formula & space group & case & theory & remark & result \\
\hline
tetragonal Ag₃CrO₄Cl & P4/nmm, tetragonal & mobile electrons & r²SCAN + spin-orbit coupling & The undoped crystal's own electrons and holes change the coefficient by 10 μV/K or more up to 10¹⁸ per cm³ at 900 K, and the second set's often at heavier doping and lower temperature too. Those values hang on the gap, and on giving electrons and holes the same relaxation time. r2SCAN usually makes a gap too narrow. HSE06 gives these bands a gap of 2.25 eV & Seebeck coefficient S at T = 600 K and doping concentration 1e+18 cm⁻³ -720 uV/K; Seebeck coefficient S at T = 600 K and doping concentration 1e+19 cm⁻³ -522 uV/K; Seebeck coefficient S at T = 600 K and doping concentration 1e+20 cm⁻³ -326 uV/K; Seebeck coefficient S at T = 600 K and doping concentration 1e+21 cm⁻³ -145 uV/K \\
cubic La₆Mg₂₃Ge & Fm3̄m, cubic & - & r2SCAN meta-GGA & - & L* (CIELAB colour) 86; CIE 1976 a* coordinate 0.00; b* coordinate in CIELAB colour space 4; C* (CIELAB color) 4 \\
triclinic AuNbF₁₀ & P1̄, triclinic & - & r²SCAN+rVV10 & - & elastic constant C24 -0.1 GPa; elastic constant C25 1.5 GPa; elastic constant C26 0.6 GPa; elastic constant C34 1.0 GPa; elastic constant C35 0.0 GPa; elastic constant C36 -0.5 GPa \\
cubic Y₂ZnO₄ & Fd3̄m, cubic & - & r²SCANh & - & calculated energy band gap 4.08 eV \\